At the r²SCAN+U level, Mg30CoAlO32 [P4/mmm] shows a cell volume of 593.3 Å³ and a number of formula units Z of 1.
According to r²SCAN+rVV10, rock-salt CaS [Fm-3m] has a conventional cell volume of 182.7 Å³ and a number of formula units Z of 4.
At the PBE level, VCoSi [Pnma] shows a unit cell volume (12 atoms) of 145.2 Å³.
At the r2SCAN level, MoCo [P4/mmm] shows a unit cell volume of 26.28 Å³, a number of formula units Z of 1 and a volume per atom of 13.14 Å³.